Calculated properties

tetragonal SnGa<sub>3</sub>Ru<sub>4</sub> (P4/mmm) / r2SCAN / reflectance (450 nm) 45 % / reflectance (550 nm) 41 % / reflectance (633 nm) 31 % / reflectance (650 nm) 29 %
orthorhombic Pd<sub>5</sub>SrTe<sub>2</sub> (Immm) / r2SCAN / reflectance (450 nm) 36 % / reflectance (550 nm) 42 % / reflectance (633 nm) 43 % / reflectance (650 nm) 44 %
Ru2InSi (P4/mmm) / r2SCAN / reflectance (450 nm) 47 % / reflectance (550 nm) 47 % / reflectance (633 nm) 41 % / reflectance (650 nm) 40 %
tetragonal Pt<sub>4</sub>Sr<sub>2</sub>LiGe<sub>3</sub> (P-4m2) / r2SCAN / reflectance (450 nm) 40 % / reflectance (550 nm) 48 % / reflectance (633 nm) 54 % / reflectance (650 nm) 55 %
trigonal Zn<sub>3</sub>Ni<sub>4</sub>Nb<sub>2</sub> (P-3m1) / r2SCAN / reflectance (450 nm) 55 % / reflectance (550 nm) 53 % / reflectance (633 nm) 54 % / reflectance (650 nm) 54 %
hexagonal Ru<sub>3</sub>W (P6<sub>3</sub>/mmc) / r2SCAN / reflectance (450 nm) 61 % / reflectance (550 nm) 62 % / reflectance (633 nm) 60 % / reflectance (650 nm) 59 %
Sr2Ni5Zn5 (Pmmm) / r2SCAN / reflectance (450 nm) 49 % / reflectance (550 nm) 55 % / reflectance (633 nm) 62 % / reflectance (650 nm) 64 %
hexagonal GaTiZr (P6<sub>3</sub>/mmc) / r2SCAN / reflectance (450 nm) 53 % / reflectance (550 nm) 52 % / reflectance (633 nm) 52 % / reflectance (650 nm) 53 %
hexagonal Zn<sub>2</sub>La (P-62m) / r2SCAN / reflectance (450 nm) 65 % / reflectance (550 nm) 67 % / reflectance (633 nm) 67 % / reflectance (650 nm) 66 %
Sc5Mg2Rh2Pt (P4/mbm) / r2SCAN / reflectance (450 nm) 48 % / reflectance (550 nm) 52 % / reflectance (633 nm) 58 % / reflectance (650 nm) 59 %
orthorhombic Lu<sub>7</sub>Te (Cmcm) / r2SCAN / reflectance (450 nm) 49 % / reflectance (550 nm) 48 % / reflectance (633 nm) 52 % / reflectance (650 nm) 52 %
monoclinic AuCa<sub>2</sub> (C2/m) / r2SCAN / reflectance (450 nm) 60 % / reflectance (550 nm) 70 % / reflectance (633 nm) 73 % / reflectance (650 nm) 73 %
orthorhombic Sn<sub>4</sub>NiY<sub>2</sub> (Amm2) / r2SCAN / reflectance (450 nm) 50 % / reflectance (550 nm) 53 % / reflectance (633 nm) 56 % / reflectance (650 nm) 56 %
Sc2NbCu (P4/mmm) / r2SCAN / reflectance (450 nm) 49 % / reflectance (550 nm) 60 % / reflectance (633 nm) 58 % / reflectance (650 nm) 57 %
orthorhombic ZnNi<sub>3</sub>Ca<sub>3</sub> (Cmcm) / r2SCAN / reflectance (450 nm) 52 % / reflectance (550 nm) 51 % / reflectance (633 nm) 53 % / reflectance (650 nm) 54 %
tetragonal In<sub>5</sub>CuCa (P4/mmm) / r2SCAN / reflectance (450 nm) 72 % / reflectance (550 nm) 78 % / reflectance (633 nm) 78 % / reflectance (650 nm) 78 %